First-principles data

1. NaCu3TiSe4 in P-43m, temperature: 600, doping: 21: a constant relaxation time in r2SCAN with spin-orbit coupling Seebeck coefficient with 10²¹ electrons per cm³ at 600 K from the bands alone -144 μV/K, Seebeck coefficient with 10²¹ holes per cm³ at 600 K from the bands alone 121 μV/K
2. Hf1 S1 Se1 in No. 156, temperature: 600, doping: 21: a constant relaxation time in r2SCAN with spin-orbit coupling Seebeck coefficient with 10²¹ electrons per cm³ at 600 K from the bands alone -134 μV/K, Seebeck coefficient with 10²¹ holes per cm³ at 600 K from the bands alone 77 μV/K